First-principles data

When AgIn5Po8 (P-42m) is calculated with HSE06, the calculated min. direct gap is 0.36 eV. When SrGaSnH (P3m1) is calculated with HSE06@PBE, the calculated band-gap energy is 0.9 eV. When CaNi2 (Fd-3m) (on the lattice of CaPd2) is calculated with revPBE, the net magnetization is 0.2 μ_B/atom. When CsFeO2 (I-42d) is calculated with r2SCAN, the valence-band-edge weight projected onto oxygen p orbitals is 59 %.